| formula | space group | functional | volume-normalised absorption cross-section of a small spherical particle in water over 400–700 nm [μm²/μm³] | volume-normalised absorption cross-section of a small spherical particle in water over 700–1350 nm [μm²/μm³] |
|---|---|---|---|---|
| In3Au4Ca2 | Cmce | r2SCAN meta-GGA | 21 | 3.1 |
| Au3Sn4 | C2/m | r2SCAN meta-GGA | 11 | 2.7 |
| SnRhAgS3 | Cmcm | r2SCAN meta-GGA | 11 | 3.1 |
| GaBiBa2O6 | Fm-3m | r2SCAN meta-GGA | 6.8 | 3.9 |
| SnIrMg | Pnma | r2SCAN meta-GGA | 19 | 7.3 |
| Ca2GaBiP | P21/m | r2SCAN+rVV10 | 10 | 3.6 |
| PtTiSi | P2_1/m | r2SCAN meta-GGA | 13 | 3.3 |
| AlGa2Rh4Y | R-3m | r2SCAN meta-GGA | 15 | 4.9 |
| ZnFeCa2N | P4/mmm | r2SCAN meta-GGA | 27 | 11 |
| SnPd2SrSb | P4/nmm | r2SCAN meta-GGA | 35 | 5.9 |
| In4Pd4Ba3 | Immm | r2SCAN meta-GGA | 17 | 6.6 |
| AlCu2RuSc4 | R-3m | r2SCAN meta-GGA | 17 | 8.4 |
| Ni2Gd3 | C2/m | r2SCAN meta-GGA | 18 | 5.8 |
| GaIn3Pt2Ca2 | Cm | r2SCAN meta-GGA | 18 | 6.1 |
| Zn8Ag2Cu | C2/m | r2SCAN meta-GGA | 9.7 | 2.2 |
| Nb2YB6 | P6/mmm | r2SCAN meta-GGA | 16 | 6.8 |
| Pd2FrCl8 | P2/m | r2SCAN+rVV10 | 33 | 9.3 |
| Y2CaO2 | I4/mmm | r2SCAN+rVV10 | 39 | 23 |
| CuNiCaAs2 | I-4m2 | r2SCAN meta-GGA | 20 | 7.1 |
| AgZrSc2 | Imm2 | r2SCAN meta-GGA | 19 | 6.2 |
| AuPd4Ca2Sb3 | P-4m2 | r2SCAN meta-GGA | 29 | 7.0 |
| In3Sr2Ge | Pmm2 | r2SCAN meta-GGA | 12 | 7.6 |
| Au4AgSc | C2/m | r2SCAN meta-GGA | 19 | 6.1 |
| YCu3P2 | C2/m | r2SCAN meta-GGA | 13 | 4.1 |
| InZnZr | Cmmm | r2SCAN meta-GGA | 14 | 6.2 |
| HfZrB4 | P6/mmm | r2SCAN meta-GGA | 14 | 4.8 |
| RhAu2Bi8 | C2/m | r2SCAN+rVV10 | 12 | 3.6 |
| CrMo4V5 | P4/mmm | r2SCAN meta-GGA | 9.7 | 4.2 |
| AgCu6Pt5 | Cmmm | r2SCAN meta-GGA | 18 | 4.4 |
| Ta2S8I | I422 | r2SCAN+rVV10 | 7.2 | 7.4 |
| Au9Mg3Y2 | C222 | r2SCAN meta-GGA | 20 | 4.9 |
| VMn2B4 | Immm | r2SCAN meta-GGA | 14 | 4.6 |